Mo5Ru3 (Cmmm, no. 65) by GGA-PBEsol -> volume of the unit cell (Z = 2) 235.6 Å³
Ti2CN (P4/mmm, no. 123) by r²SCAN -> volume of the unit cell (Z = 1) 39.12 Å³
TiGe3Te8 (P2) by HSE -> volume of the unit cell 356.3 Å³, number of formula units Z 1
Co8Au (I4/mmm) by MACE-MPA-0 (machine-learned potential) -> volume of the unit cell (Z = 2) 211.9 Å³, volume per atom 11.77 Å³